Computed values

According to HSE06 with spin–orbit coupling, BaAu2GeSeS3 (P1) has a Seebeck coefficient along the most conductive principal axis at 900 K without doping of 131 μV/K, an undoped Seebeck coefficient along the second-best conducting direction at 900 K of -100 μV/K and a thermopower S at 900 K (undoped, direction of third-highest electrical conductivity) of -554 μV/K. At the r2SCAN level, the (202̄1) facet of Ba₃Ga₃NbSi₂O₁₄ (P321) (remark: may be polar) shows a surface energy σ of 1.21 J/m^2. At the r2SCAN+rVV10 level, Si₀.₉₃Zr₀.₀₇O₀.₅₈N₀.₉₄₇ glass (remark: a learned potential made the glass) shows an optical relative permittivity ε_opt of 3.60 and a static relative permittivity of 7.74. According to r2SCAN, Y₃Sc₂Cu₃ (Immm) has a ħω_max of 30 meV. According to HSE06, Na₂MnI₂Cl₂ (C2/m) has a calculated bandgap energy of 4.49 eV. At the r2SCAN level, Ca5P3H (P63/mcm) shows a calculated direct gap Eg^dir of 1.13 eV. According to r2SCAN+rVV10, CaTiBi₃ (Pbcm) has an orbital-resolved DOS at EF for Ca 3d (eV⁻¹ per Ca atom) of 0.27, an orbital-resolved DOS at EF for Ti 3d (eV⁻¹ per Ti atom) of 0.81, an orbital-resolved DOS at EF for Bi 6s (eV⁻¹ per Bi atom) of 0.024 and an orbital-resolved DOS at EF for Bi 6p (eV⁻¹ per Bi atom) of 0.36. At the r2SCAN level, Li₃Cr₂HfS₆ (C2/m) shows an average Li Bader charge of 0.90 e, an average Cr Bader charge of 1.35 e, an average Hf Bader charge of 2.26 e and an average S Bader charge of -1.28 e. At the r2SCAN level, AcRhPuO₆ (P312) shows an average volume per atom of 15.1 Å³/atom. At the r2SCAN level, Sr₄In₂N (I4₁/amd) shows a cell length a of 5.241 Å and a lattice parameter c of 30.64 Å. Experimentally, Sr4In2N (I41/amd) has a = 5.24, c = 30.67 Å (tetragonal). At the PBEsol level, ordered YSe₁.₅S₀.₅ (P1) shows a θD from the mean sound velocity of 247.9 K. According to HSE06, Cs₃Ag₂HgF₉ (P3̄m1) has a calculated bandgap energy of 0.07 eV.